Computed values

Q: What does r2SCAN+U give for LiCoF4 in Pnc2, orthorhombic?
A: The unit cell volume is 125.5 Å³ and the number of formula units Z is 2.